Simulation summary

Within DFT (r2SCAN), Ga3PtY2 (Fmmm) is found to have a formation energy relative to the convex hull of 31 meV per atom, a crystal binding energy relative to isolated atoms of 4.70 eV atom⁻¹, a DOS(E_F) of 0.39 per eV per atom, a Sommerfeld constant without mass enhancement of 5.52 mJ/(mol K²), a volumetric mass density of 7.97 g/cm³ and a ΔE_f with SOC of -0.952 eV atom⁻¹. Within DFT (r2SCAN), CuTi4Zn5 (P4/mmm) is found to have a formation energy relative to the convex hull of 22 meV per atom, a crystal binding energy relative to isolated atoms of 3.23 eV atom⁻¹, a DOS(E_F) of 0.43 per eV per atom, a Sommerfeld constant without mass enhancement of 10.2 mJ/(mol K²) and a volumetric mass density of 6.54 g/cm³. Within DFT (r2SCAN), CaPtSc (Pnma) is found to have a formation energy relative to the convex hull of 0.0 meV per atom, a crystal binding energy relative to isolated atoms of 4.87 eV atom⁻¹, a DOS(E_F) of 0.87 per eV per atom, a Sommerfeld constant without mass enhancement of 6.12 mJ/(mol K²), a volumetric mass density of 6.67 g/cm³ and a ΔE_f with SOC of -0.936 eV atom⁻¹. Au5La4Pt3 (Pm) was studied in DFT (r2SCAN), where its formation energy relative to the convex hull equals 1 meV per atom, its crystal binding energy relative to isolated atoms equals 5.16 eV atom⁻¹, its DOS(E_F) equals 0.44 per eV per atom, its Sommerfeld constant without mass enhancement equals 12.5 mJ/(mol K²), its volumetric mass density equals 12.81 g/cm³ and its ΔE_f with SOC equals -0.980 eV atom⁻¹. Within DFT (r2SCAN), HfLi4Pa3Se8 (R-3m) is found to have a formation energy relative to the convex hull of 44 meV per atom, a crystal binding energy relative to isolated atoms of 4.73 eV atom⁻¹, a DOS(E_F) of 0.34 per eV per atom, a Sommerfeld constant without mass enhancement of 12.8 mJ/(mol K²), a volumetric mass density of 7.03 g/cm³ and a ΔE_f with SOC of -1.471 eV atom⁻¹. Within DFT (r2SCAN), Ba2Pt6ZnGe (C2/m) is found to have a formation energy relative to the convex hull of 63 meV per atom, a crystal binding energy relative to isolated atoms of 5.06 eV atom⁻¹, a DOS(E_F) of 0.22 per eV per atom, a Sommerfeld constant without mass enhancement of 5.2 mJ/(mol K²), a volumetric mass density of 12.02 g/cm³ and a ΔE_f with SOC of -0.662 eV atom⁻¹. Within DFT (r2SCAN), Sc3AsTe2 (C2/m) is found to have a formation energy relative to the convex hull of 41 meV per atom, a crystal binding energy relative to isolated atoms of 4.69 eV atom⁻¹, a DOS(E_F) of 0.58 per eV per atom, a Sommerfeld constant without mass enhancement of 8.16 mJ/(mol K²), a volumetric mass density of 5.40 g/cm³ and a ΔE_f with SOC of -1.432 eV atom⁻¹. PuPd2Au4 (I4/mmm) was studied in DFT (r2SCAN), where its formation energy relative to the convex hull equals 0.0 meV per atom, its crystal binding energy relative to isolated atoms equals 4.02 eV atom⁻¹, its DOS(E_F) equals 0.67 per eV per atom, its Sommerfeld constant without mass enhancement equals 11.13 mJ/(mol K²), its volumetric mass density equals 15.71 g/cm³ and its ΔE_f with SOC equals -0.423 eV atom⁻¹. Within DFT (r2SCAN), Ir2Nb3Ta3 (R32) is found to have a formation energy relative to the convex hull of 1 meV per atom, a crystal binding energy relative to isolated atoms of 7.69 eV atom⁻¹, a DOS(E_F) of 0.40 per eV per atom, a Sommerfeld constant without mass enhancement of 7.52 mJ/(mol K²), a volumetric mass density of 14.7 g/cm³ and a ΔE_f with SOC of -0.535 eV atom⁻¹. Within DFT (r2SCAN), Co3La4RuSi4 (P-4m2) is found to have a formation energy relative to the convex hull of 6 meV per atom, a crystal binding energy relative to isolated atoms of 5.26 eV atom⁻¹, a DOS(E_F) of 0.36 per eV per atom, a Sommerfeld constant without mass enhancement of 10.1 mJ/(mol K²) and a volumetric mass density of 6.38 g/cm³. Within DFT (r2SCAN), Hf4SiAs (P4/mcc) is found to have a formation energy relative to the convex hull of 14 meV per atom, a crystal binding energy relative to isolated atoms of 6.33 eV atom⁻¹, a DOS(E_F) of 0.33 per eV per atom, a Sommerfeld constant without mass enhancement of 4.74 mJ/(mol K²), a volumetric mass density of 12.07 g/cm³ and a ΔE_f with SOC of -0.834 eV atom⁻¹. KTe4Zr2 (C2/m) was studied in r2SCAN+rVV10, where its formation energy relative to the convex hull equals 0.0 meV per atom, its crystal binding energy relative to isolated atoms equals 4.42 eV atom⁻¹, its DOS(E_F) equals 0.41 per eV per atom, its Sommerfeld constant without mass enhancement equals 6.79 mJ/(mol K²), its volumetric mass density equals 5.00 g/cm³ and its ΔE_f with SOC equals -1.137 eV atom⁻¹. In3Ni2PtY3 (P-62m) was studied in DFT (r2SCAN), where its formation energy relative to the convex hull equals 59 meV per atom, its crystal binding energy relative to isolated atoms equals 4.54 eV atom⁻¹, its DOS(E_F) equals 0.90 per eV per atom, its Sommerfeld constant without mass enhancement equals 19.08 mJ/(mol K²), its volumetric mass density equals 8.21 g/cm³ and its ΔE_f with SOC equals -0.697 eV atom⁻¹. Within DFT (r2SCAN), AlCa2Ru2 (Immm) is found to have a formation energy relative to the convex hull of 89 meV per atom, a crystal binding energy relative to isolated atoms of 4.27 eV atom⁻¹, a DOS(E_F) of 0.42 per eV per atom, a Sommerfeld constant without mass enhancement of 4.95 mJ/(mol K²) and a volumetric mass density of 4.92 g/cm³. Fe4MnTi5 (P4/mmm) was studied in DFT (r2SCAN), where its formation energy relative to the convex hull equals 7 meV per atom, its crystal binding energy relative to isolated atoms equals 4.74 eV atom⁻¹, its DOS(E_F) equals 0.32 per eV per atom, its Sommerfeld constant without mass enhancement equals 7.6 mJ/(mol K²) and its volumetric mass density equals 6.73 g/cm³. Within DFT (r2SCAN), S4SbSc6 (Cmcm) is found to have a formation energy relative to the convex hull of 20 meV per atom, a crystal binding energy relative to isolated atoms of 5.27 eV atom⁻¹, a DOS(E_F) of 0.65 per eV per atom, a Sommerfeld constant without mass enhancement of 16.9 mJ/(mol K²), a volumetric mass density of 4.05 g/cm³ and a ΔE_f with SOC of -1.769 eV atom⁻¹. Mg2IrGe2 (C2/m) was studied in DFT (r2SCAN), where its formation energy relative to the convex hull equals 27 meV per atom, its crystal binding energy relative to isolated atoms equals 4.06 eV atom⁻¹, its DOS(E_F) equals 0.28 per eV per atom, its Sommerfeld constant without mass enhancement equals 3.35 mJ/(mol K²), its volumetric mass density equals 7.16 g/cm³ and its ΔE_f with SOC equals -0.388 eV atom⁻¹. HfInNiPd (F-43m) was studied in DFT (r2SCAN), where its formation energy relative to the convex hull equals 53 meV per atom, its crystal binding energy relative to isolated atoms equals 4.93 eV atom⁻¹, its DOS(E_F) equals 0.61 per eV per atom, its Sommerfeld constant without mass enhancement equals 5.80 mJ/(mol K²), its volumetric mass density equals 11.59 g/cm³ and its ΔE_f with SOC equals -0.552 eV atom⁻¹. RhPdZnAl (P4mm) was studied in DFT (r2SCAN), where its formation energy relative to the convex hull equals 54 meV per atom, its crystal binding energy relative to isolated atoms equals 4.48 eV atom⁻¹, its DOS(E_F) equals 0.28 per eV per atom, its Sommerfeld constant without mass enhancement equals 2.60 mJ/(mol K²) and its volumetric mass density equals 9.21 g/cm³. AsHPuRh (P4/nmm) was studied in DFT (r2SCAN), where its formation energy relative to the convex hull equals 0.0 meV per atom, its crystal binding energy relative to isolated atoms equals 4.37 eV atom⁻¹, its DOS(E_F) equals 0.53 per eV per atom, its Sommerfeld constant without mass enhancement equals 5.00 mJ/(mol K²), its volumetric mass density equals 11.59 g/cm³ and its ΔE_f with SOC equals -0.887 eV atom⁻¹. Within r2SCAN+rVV10, PdAuBi4 (I4/mcm) is found to have a formation energy relative to the convex hull of 82 meV per atom, a crystal binding energy relative to isolated atoms of 3.11 eV atom⁻¹, a DOS(E_F) of 0.44 per eV per atom, a Sommerfeld constant without mass enhancement of 6.24 mJ/(mol K²), a volumetric mass density of 12.4 g/cm³ and a ΔE_f with SOC of 0.009 eV atom⁻¹. Within DFT (r2SCAN), CoMg2Sc6 (Amm2) is found to have a formation energy relative to the convex hull of 88 meV per atom, a crystal binding energy relative to isolated atoms of 3.61 eV atom⁻¹, a DOS(E_F) of 0.86 per eV per atom, a Sommerfeld constant without mass enhancement of 18.18 mJ/(mol K²) and a volumetric mass density of 3.04 g/cm³. Within DFT (r2SCAN), BiCaPd6 (P4/mmm) is found to have a formation energy relative to the convex hull of 16 meV per atom, a crystal binding energy relative to isolated atoms of 4.02 eV atom⁻¹, a DOS(E_F) of 0.25 per eV per atom, a Sommerfeld constant without mass enhancement of 4.72 mJ/(mol K²), a volumetric mass density of 10.8 g/cm³ and a ΔE_f with SOC of -0.367 eV atom⁻¹. La4InTe2Se (P2/m) was studied in r2SCAN+rVV10, where its formation energy relative to the convex hull equals 41 meV per atom, its crystal binding energy relative to isolated atoms equals 5.03 eV atom⁻¹, its DOS(E_F) equals 0.55 per eV per atom, its Sommerfeld constant without mass enhancement equals 10.40 mJ/(mol K²), its volumetric mass density equals 6.35 g/cm³ and its ΔE_f with SOC equals -1.620 eV atom⁻¹. AmS2Tl (R-3m) was studied in r2SCAN+rVV10, where its formation energy relative to the convex hull equals 0.0 meV per atom, its crystal binding energy relative to isolated atoms equals 4.24 eV atom⁻¹, its DOS(E_F) equals 0.45 per eV per atom, its Sommerfeld constant without mass enhancement equals 4.24 mJ/(mol K²), its volumetric mass density equals 7.97 g/cm³ and its ΔE_f with SOC equals -1.452 eV atom⁻¹. AuRh2Se4 (Fd-3m) was studied in DFT (r2SCAN), where its formation energy relative to the convex hull equals 33 meV per atom, its crystal binding energy relative to isolated atoms equals 3.90 eV atom⁻¹, its DOS(E_F) equals 0.62 per eV per atom, its Sommerfeld constant without mass enhancement equals 10.29 mJ/(mol K²), its volumetric mass density equals 8.17 g/cm³ and its ΔE_f with SOC equals -0.412 eV atom⁻¹. Ir6MoRh (P-6m2) was studied in DFT (r2SCAN), where its formation energy relative to the convex hull equals 53 meV per atom, its crystal binding energy relative to isolated atoms equals 6.86 eV atom⁻¹, its DOS(E_F) equals 0.98 per eV per atom, its Sommerfeld constant without mass enhancement equals 18.56 mJ/(mol K²), its volumetric mass density equals 19.67 g/cm³ and its ΔE_f with SOC equals -0.137 eV atom⁻¹. In5NiY (P4/mmm) was studied in DFT (r2SCAN), where its formation energy relative to the convex hull equals 2 meV per atom, its crystal binding energy relative to isolated atoms equals 3.35 eV atom⁻¹, its DOS(E_F) equals 0.43 per eV per atom, its Sommerfeld constant without mass enhancement equals 7.21 mJ/(mol K²) and its volumetric mass density equals 7.68 g/cm³. AgAl2Au2Cu2 (C2/m) was studied in DFT (r2SCAN), where its formation energy relative to the convex hull equals 56 meV per atom, its crystal binding energy relative to isolated atoms equals 3.73 eV atom⁻¹, its DOS(E_F) equals 0.24 per eV per atom, its Sommerfeld constant without mass enhancement equals 3.99 mJ/(mol K²), its volumetric mass density equals 10.9 g/cm³ and its ΔE_f with SOC equals -0.212 eV atom⁻¹. Within DFT (r2SCAN), Ba2AgZn5 (Cmcm) is found to have a formation energy relative to the convex hull of 73 meV per atom, a crystal binding energy relative to isolated atoms of 1.98 eV atom⁻¹, a DOS(E_F) of 0.55 per eV per atom, a Sommerfeld constant without mass enhancement of 10.32 mJ/(mol K²) and a volumetric mass density of 6.14 g/cm³. Within DFT (r2SCAN), Ta2Co3Ge (P63/mmc) is found to have a formation energy relative to the convex hull of 77 meV per atom, a crystal binding energy relative to isolated atoms of 5.89 eV atom⁻¹, a DOS(E_F) of 0.89 per eV per atom, a Sommerfeld constant without mass enhancement of 12.60 mJ/(mol K²), a volumetric mass density of 13.07 g/cm³ and a ΔE_f with SOC of -0.233 eV atom⁻¹. Mn4Pt15Ta (P4/mmm) was studied in DFT (r2SCAN), where its formation energy relative to the convex hull equals 8 meV per atom, its crystal binding energy relative to isolated atoms equals 5.88 eV atom⁻¹, its DOS(E_F) equals 0.64 per eV per atom, its Sommerfeld constant without mass enhancement equals 30.4 mJ/(mol K²), its volumetric mass density equals 18.29 g/cm³ and its ΔE_f with SOC equals -0.556 eV atom⁻¹.